DFT results

Task: estimate the DFT-r2SCAN result for Ac1 Ge1 N5 Th2 (I4/mcm).
Answer: m_e* (∥ ab) 0.64 m_e and electron effective mass along [001] 7.8 m_e

Task: estimate the r²SCAN+SOC result for a (001) slab of Ga2 In1 Pd8 (Immm) (6.1-Å-thick slab).
Answer: work function Φ 4.91 eV

Task: estimate the DFT-r2SCAN result for Au2 Cu2 Sn1 (P4/mbm).
Answer: electron occupation of the 3d subshell per copper atom 9.8, Cu 3d-band center vs. E_F (occupied states) -2.53 eV, electron occupation of the 5d subshell per gold atom 9.7, Au 5d-band center vs. E_F (occupied states) -4.97 eV, electron occupation of the 5s subshell per tin atom 1.6 and Sn 5s-band center vs. E_F (occupied states) -7.20 eV

Task: estimate the DFT-r2SCAN result for Cu3 F12 K1 Li4 (Im-3).
Answer: PDOS(E_F) of copper 3d orbitals per eV per atom of Cu 2.33 and PDOS(E_F) of fluorine 2p orbitals per eV per atom of F 0.66

Q: What does DFT-r2SCAN give for Ag6ThF12 (R-3)?
A: The density of states at the Fermi level is 0.54 per eV per atom.

Q: What does DFT-r2SCAN give for long-period superstructure ε-Cu₃Sn (300 K)?
A: The 100 × F_cubic/F_harmonic at classical thermal displacements is 23 and the percent 4-phonon contribution to τ⁻¹ of heat-carrying phonons is 13.

Q: What does DFT-HSE06 give for As1 Cl6 K1 Tl2 (R-3)?
A: The calculated electronic band gap is 4.20 eV.

Task: estimate the TM result for Br1 Sb1 Te1 (P3m1) (lattice parameters set to SbSeBr values).
Answer: lowest photon energy hν with α ≥ 10 μm⁻¹ 1.619 eV, optical reflectivity at a wavelength of 589 nm 45.94 %, index of refraction at 589 nm 4.822, imaginary part of the refractive index at 589 nm 1.334, index of refraction at 193 nm 0.873 and imaginary part of the refractive index at 193 nm 1.613